| Compound | Space group | System | Theory | Result |
|---|---|---|---|---|
| rubidium chloride | R3m | S-on-Cl substitution (SCl) (site 2 of 2), substitution level 1/14 | TASK | total spin moment ms of the cell 0.993 Bohr magnetons |
| Sc₃IBr₇ | Cm | - | r2SCAN+rVV10 | mean atomic volume 30.1 Å^3/atom |